DFT results

We ran r²SCAN+rVV10 on Lu2CCl2 (space group R-3m, No. 166) (temp. 300 K) and found that its cubic force at classical thermal amplitudes (% of harmonic) is 17, its percent of heat-carrying phonon scattering due to four-phonon processes is 5 and its off-diagonal contribution to lattice thermal conductivity in percent is 1.
When an amorphous P0.5Sc0.5O1.71N0.19 gate dielectric on 4H-SiC is calculated with r²SCAN with hybrid band edges (remark: a learned potential made the glass), the valence band offset (barrier for holes) is 1.657 eV.
When Cr4OF11 (space group C2, No. 5) is calculated with r²SCAN+U, the pressure coefficient of the band gap dE_g/dP is -2.4 meV/GPa, the calculated band gap volume deformation potential is 0.11 eV, the volume dependence of the magnetic moment, ∂ln m/∂ln V is 0.05 and the modulus of hydrostatic compression is 45.6 GPa.
When MgGaAs (space group Cmcm) is calculated with r2SCAN, the calculated electronic band gap is 0.00 eV.
We ran r2SCAN on SmCuO2 (space group R-3m) (at 300 K) and found that its Λ_median of heat-carrying phonons is 110 nm, its median group speed of heat-conducting phonon modes is 2.9 km s⁻¹ and its thermal-conductivity-weighted median phonon lifetime is 34 ps.
We ran r²SCAN with HSE06 band edges on Cl on S's site in Cu3PSe2S2 (space group Pmn21) (in the growth that favours it most) and found that its formation energy (charge -1, Fermi level at VBM) is 1.66 eV.
When ScTaB4 (space group Immm, No. 71) is calculated with r2SCAN, the formation energy is -0.95 eV per atom.
When SiSe (space group Cmc21, No. 36) (temp. 300 K) is calculated with r²SCAN+rVV10, the cubic force at classical thermal amplitudes (% of harmonic) is 15, the percent of heat-carrying phonon scattering due to four-phonon processes is 16 and the off-diagonal contribution to lattice thermal conductivity in percent is 1.
We ran r²SCAN+rVV10 on TaOI2Cl (space group C2/m) and found that its E(VB) − E(VB−1) is 0.26 eV.
When Cu3TaSe2S2 (space group Cmm2) is calculated with r2SCAN, the pressure coefficient of the band gap dE_g/dP is -15.7 meV/GPa, the calculated band gap volume deformation potential is 0.64 eV, the calculated dE_g^dir/d ln V is 0.96 eV and the modulus of hydrostatic compression is 40.4 GPa.
We ran r2SCAN on ZrTa2Mn3 (space group P4/mmm) and found that its plasma frequency is 4.47 eV, its rms band velocity at the Fermi level is 4.35 ×10⁵ m/s, its ρ0λ product is 12.8 ×10⁻¹⁶ Ω m², its minimum unscreened plasma frequency is 4.00 eV, its max. plasma freq. is 4.70 eV and its ρ × λ (best axis) is 12.0 ×10⁻¹⁶ Ω m².
We ran PBEsol on Cu substituting for Si in SiN2 (space group Pa-3) (1 in 8) and found that its calculated largest gap near EF is 3.519 eV and its calculated energy separation between the highest filled and lowest empty states is 0.000 eV.